Computed values

When TaSi2 (C40, P6222) is measured, the density is 9140 kg/m³, or 9.14 g/cm³. Within DFT (r2SCAN), orthorhombic tantalum disilicide (space group Fddd, #70) is found to have a lattice parameter a of 4.768 Å, a unit-cell parameter b of 8.508 Å, a unit cell dimension c of 8.610 Å, a volumetric mass density of 9.020 g/cm^3, a mean NN distance of 2.532 Å and a shortest Ta–X distance (X in the first shell) of 2.604 Å.